Simulation summary

Q: What does DFT-PBE give for Sc2TaNbO8 (C2, No. 5)?
A: The conventional cell volume is 271.3 Å³ and the number of formula units Z is 2.

Q: What does r2SCAN+U give for Rb3Cu2CoCl9 (P-3m1, No. 164)?
A: The conventional cell volume (15 atoms) is 348.8 Å³.

Task: estimate the HSEsol result for Pt2Cu3 (I4/mmm).
Answer: conventional cell volume (Z = 2) 128.2 Å³

Q: What does DFT (r2SCAN) give for Sc2Se3 (C2/m)?
A: The conventional cell volume is 483.6 Å³, the number of formula units Z is 4 and the volume per atom is 24.18 Å³.

Q: What does GFN1-xTB (tight binding) give for ZB InP?
A: The conventional cell volume (Z = 4) is 213.3 Å³.

Task: estimate the DFT-PBEsol result for Sn4Pb3GeSe2Te6 (Pm).
Answer: conventional cell volume 483.4 Å³ and number of formula units Z 1

Q: What does DFT-PBEsol give for Cd3BeSe4 (R3m, No. 160)?
A: The conventional cell volume (hexagonal axes, 24 atoms) is 605.2 Å³.

Task: estimate the DFT (LDA) result for CrBC (P-6m2, No. 187).
Answer: conventional cell volume 21.14 Å³ and number of atoms in the cell 3

Task: estimate the DFT (r2SCAN) result for TlRuO4 (C2/c).
Answer: conventional cell volume 300.0 Å³ and number of atoms in the cell 24

Q: What does DFT-PBEsol give for Cd2SSe (P3m1)?
A: The conventional cell volume is 211.9 Å³ and the number of formula units Z is 2.

Task: estimate the DFT-PBEsol result for CeSb (Fm-3m).
Answer: conventional cell volume 245.7 Å³ and number of formula units Z 4

Q: What does PET-OMat-S (machine-learned potential) give for Ag2Zn3Al3 (R32)?
A: The conventional cell volume (hexagonal axes, Z = 3) is 393.5 Å³.

Task: estimate the CHGNet 0.3.0 (machine-learned potential) result for rock-salt ZrN (Fm-3m, No. 225).
Answer: conventional cell volume (Z = 4) 98.27 Å³

Q: What does DFT (r2SCAN) give for WTc4CoIr2 (Amm2, No. 38)?
A: The conventional cell volume (16 atoms) is 223.7 Å³ and the volume per atom is 13.98 Å³.

Task: estimate the PET-OMat-S (machine-learned potential) result for HfSi3C2Ge2 (P3m1, No. 156).
Answer: conventional cell volume (Z = 1) 121.2 Å³

Task: estimate the DFT (LDA) result for Sn2Ge5Pb (P3m1, No. 156).
Answer: conventional cell volume 220.8 Å³, number of formula units Z 1 and volume per atom 27.60 Å³